Compound	Symmetry	Case	Method	Remark	Result
cubic Al(110)/rhombohedral Zn2SiO4(21-31) interface	-	-	r²SCAN+rVV10	this method failed a lab check: work of separation	work of separation 1.70 J/m²
HfTi2Os3Al6	Imm2, No. 44	-	DFT (PBEsol)	-	G_Hill 49.44 GPa; Young's modulus E in the Hill approximation 136.1 GPa; VRH Poisson's ratio 0.376; isotropic aggregate VP 5.120 km/s; transverse sound velocity vt of the polycrystalline aggregate 2.283 km/s
MgAgAl2	Cmcm, No. 63	-	r2SCAN meta-GGA	metallic, and in good metals electrons carry most of the heat	bulk/shear modulus ratio 2.24; longitudinal acoustic velocity 5.49 km/s; transverse sound velocity 2.90 km/s; average elastic wave velocity vm 3.24 km/s; θD 367 K; κph,min 0.91 W/m-K
Ag3InHfTe4	P-43m, No. 215	-	r²SCAN+rVV10	elastically unstable	single-crystal elastic constant C11 42.1 GPa; single-crystal elastic constant C12 26.4 GPa; single-crystal elastic constant C44 -7.9 GPa
C13H4BF10NO2S	P-1	-	r²SCAN+rVV10	-	calculated band gap 3.83 eV
LaMgBi2	P4/nmm	-	r²SCAN+rVV10	-	logarithmic volume derivative of the magnetic moment 0.33; B 49.9 GPa
NaLiMgCl4	Imma, No. 74	-	r2SCAN meta-GGA	-	distance to the convex hull 19 meV/atom; cohesive energy 3.47 eV per atom; ρ_calc 2.11 g/cm^3
TaVCr4Ga2	I4/mmm	-	DFT (PBEsol)	doubtful	net spin moment 0.51 μ_B/atom
Ba2Ni3O8	C2/m, No. 12	temperature: 300 K	r²SCAN+U	-	phonon frequency below which 50% of the heat is carried for a grain size of 100 nm 88 cm⁻¹; phonon frequency below which 90% of the heat is carried for a grain size of 100 nm 299 cm⁻¹
Mg3WO6	R-3	interstitial H, in the growth that favours it most	r²SCAN with HSE06 band edges	-	energy of defect formation with the Fermi level at the gap centre 0.13 eV
Rh2AgGe	Fm-3m, No. 225	-	SevenNet-0 (machine-learned potential)	-	average volume per atom 15.0 Å^3/atom
Nb2Pd	Fmmm	-	r2SCAN meta-GGA	-	hyperbolic bandwidth 0.00 eV; average interband ε₂ between 800 and 2500 nm 47
Sr2PO3N	Pnma	O on N's site, in the growth that favours it most	r²SCAN with HSE06 band edges	further charges may be stable	formation energy (charge +1, Fermi level at VBM) -2.42 eV; formation energy (charge -1, Fermi level at VBM) 5.13 eV
CuPtO4	I41md, No. 109	-	HSE06 hybrid DFT	-	max abs(m) in Cu atomic spheres 1.06 Bohr magnetons; max abs(m) in Pt atomic spheres 0.32 Bohr magnetons; max abs(m) in O atomic spheres 0.28 Bohr magnetons
amorphous Si34Ti7Te59 oxide	-	-	r²SCAN+rVV10	a learned potential made the glass	optical dielectric constant 3.71; ε(0) 14.3
Sc3CoSn3	C2/m, No. 12	-	r2SCAN meta-GGA	-	electron occupation of the 3d subshell per scandium atom 1.9; occupied Sc 3d band center relative to the Fermi level -1.64 eV; electron occupation of the 3d subshell per cobalt atom 7.9; occupied Co 3d band center relative to the Fermi level -1.77 eV; electron occupation of the 5s subshell per tin atom 1.4; occupied Sn 5s band center relative to the Fermi level -7.83 eV
Ba2LuAsO6	Fm-3m, No. 225	-	DFT (PBEsol)	without LO-TO splitting	highest phonon wavenumber at q = 0 (without LO–TO splitting) 731 cm⁻¹
Na2SiO2(OH)2·4H2O	P-1, No. 2	Al_Si center	r²SCAN+rVV10 with HSE06 band edges	-	zero-phonon line for electron capture in charge state 0 4.00 eV; lattice relaxation energy for electron capture by the 0 charge state 1.46 eV; mean energy of the phonons coupled to electron capture by a center of charge 0 164 meV; classical barrier for nonradiative electron capture in the 0 charge state 1.10 eV; emission maximum assuming radiative electron capture by a center of charge 0 2.54 eV; photoluminescence linewidth at 300 K for recombination of a conduction-band electron with the defect in charge state 0 1.16 eV
sodium tetraiodoindate	P21/c, No. 14	-	r²SCAN+rVV10	-	hole effective mass along b 1.0 m_0; hole eff. mass (c direction) 6.5 m_0; effective mass of holes normal to the (100) plane 8.0 m_0
hexagonal Ti2InN(0001)/cubic ScS(100) interface	-	-	r²SCAN+rVV10	-	work of separation 2.47 J/m²; smallest cross-interface atomic separation 2.52 angstrom; work function difference (Ti2InN minus ScS) 2.13 eV
C10H8N4O6V	P21	-	r²SCAN+rVV10	-	energy separation to the next valence band of the same spin 0.00 eV; separation of the valence-band edges of the two spin channels 1.34 eV
rutile tin dioxide	-	H_i diffusion, 1+ charge state	r2SCAN meta-GGA	-	barrier to migration in the [0 0 1] direction 0.76 eV; 3D migration energy Em (upper bound) 1.40 eV
LiCuGa2SeS3	Cm, No. 8	-	r²SCAN+D3(BJ)-ATM	doubtful	hole effective mass mh* harmonically averaged over directions 0.662 m_0
SnAgAuInBi	P3m1, No. 156	-	PET-MAD-S 1.6 (machine-learned potential)	-	ΔHf 0.10 eV per atom